Computed values

1. CdTlGaSe2Te2 (C2): DFT (r2SCAN) average of the 4 shortest interatomic distances from the Tl site 2.785 angstrom